- C₄H₆Cl₁₀Si₄ in No. 2, at a pressure of 2 GPa: r2SCAN+D3(BJ) longest center-to-vertex distance in the H coordination polyhedron 1.098 Å, volumetric change -11.98 %